crystal	symmetry	method	remark	result
Si	C2/m	DFT-PBEsol	-	volume of the conventional unit cell (16 atoms) 333.0 Å³
strontium nickel phosphide SrNi5P2	C2/m	DFT-r2SCAN	-	volume of the conventional unit cell 223.0 Å³; number of formula units Z 2; volume per atom 13.94 Å³
Co2Pt2GeSi3	Pm	SevenNet-l3i5 (machine-learned potential)	-	volume of the conventional unit cell 110.1 Å³; number of formula units Z 1
SrAl2O4	Cmcm	DFT-r2SCAN	-	volume of the conventional unit cell 287.8 Å³; number of formula units Z 4
Cs2ZrCl3I3	R3m	PET-OMat-S (machine-learned potential)	-	volume of the conventional unit cell (hexagonal axes, Z = 3) 1167 Å³
Mg4ScAg intermetallic	P4/mmm	DFT-PBEsol	-	volume of the conventional unit cell 125.4 Å³; number of formula units Z 1
zirconium tantalum nitride Zr3TaN4	Pmm2	PET-OMat-S (machine-learned potential)	-	volume of the conventional unit cell 93.86 Å³; number of atoms in the cell 8
wurtzite AlN	P63mc	DFT (LDA)	-	volume of the conventional unit cell (4 atoms) 40.59 Å³
Li2TeS3	P21/c	DFT-r2SCAN	-	volume of the conventional unit cell 495.4 Å³; number of formula units Z 4
skutterudite RhSb3	-	SCAN	-	volume of the conventional unit cell 792.6 Å³; number of formula units Z 8
MgCdSeTe	R3m	DFT-PBEsol	-	volume of the conventional unit cell (hexagonal axes, 12 atoms) 363.5 Å³
VPt2S3Se3	P3m1	rVV10	-	volume of the conventional unit cell (Z = 1) 183.3 Å³; volume per atom 20.36 Å³
scandium sulfide ScS	P63/mmc	DFT-PBE	-	volume of the conventional unit cell 142.7 Å³; number of atoms in the cell 8
Y2Mn3Al intermetallic	R-3m	DFT-r2SCAN	-	volume of the conventional unit cell (hexagonal axes, Z = 3) 365.9 Å³
LaGa6 intermetallic	P4/nbm	DFT-r2SCAN	-	volume of the conventional unit cell 284.5 Å³; number of formula units Z 2
Ga2SiS	I-42d	DFT-HSE06	-	volume of the conventional unit cell (Z = 4) 347.4 Å³; volume per atom 21.71 Å³
MgHfIrAl	F-43m	PBE0	-	volume of the conventional unit cell 259.9 Å³; number of formula units Z 4
SnGeSeTe	Amm2	DFT-PBEsol	-	volume of the conventional unit cell 629.1 Å³; number of atoms in the cell 24
niobium ruthenium silicide NbRuSi	Ima2	DFT-PBE	-	volume of the conventional unit cell 533.9 Å³; number of atoms in the cell 36
Sr5Ta3SbO15	P3m1	DFT-PBEsol	-	volume of the conventional unit cell (24 atoms) 318.5 Å³
Ca4Zn2N2BiSb	Pm	HSEsol	-	volume of the conventional unit cell 217.0 Å³; number of formula units Z 1
cesium vanadium bromide CsVBr3	P63/mmc	PET-OMat-S+D3(BJ) (machine-learned potential)	not the ground state	volume of the conventional unit cell (10 atoms) 315.1 Å³
AlZr6Sn	P-6m2	PET-OMAD-S (machine-learned potential)	-	volume of the conventional unit cell (8 atoms) 168.0 Å³
thallium strontium lead bromide Tl2SrPbBr6	R3	DFT-PBEsol	-	volume of the conventional unit cell (hexagonal axes) 1126 Å³; number of formula units Z 3; volume per atom 37.55 Å³